DFT results

Mg2NbAg3 (P4/mmm) / DFT-PBEsol (remark: without LO-TO splitting) / highest Γ-point phonon frequency 235 cm-1
KInMo2O8 (P-3m1) / hybrid DFT (HSE06) (remark: without LO-TO splitting) / highest Γ-point phonon frequency 1011 cm-1
Sb10Se3 (#166) / r2SCAN+rVV10 (remark: without LO-TO splitting) / highest Γ-point phonon frequency 183 cm-1
Na2Ga2OSe3 (#5) / DFT-PBEsol (remark: without LO-TO splitting) / highest Γ-point phonon frequency 602 cm-1
Mg2GeSe4 (#227), at 1.5 GPa / PBEsol+U (remark: without LO-TO splitting) / highest Γ-point phonon frequency 318 cm-1
ZrPdSn (#216), +2% biaxial strain in the (111) plane / DFT-PBEsol (remark: without LO-TO splitting) / highest Γ-point phonon frequency 200 cm-1
LiTlThSe3 (#63) / r2SCAN+rVV10 (remark: has imaginary modes; without LO-TO splitting) / highest Γ-point phonon frequency 418 cm-1
P2Se3 (P-3m1) / MACE-MPA-0+D3(BJ) (machine-learned potential) (remark: without LO-TO splitting) / highest Γ-point phonon frequency 347 cm-1